DFT results

Crystal	Space group	Functional	Mean atomic volume [Å³ per atom]
RbRhSe2	R3m, No. 160	PET-MAD-S 1.6+D3(BJ) (machine-learned potential)	24
CaAu10Zn2	Fmmm	r2SCAN	18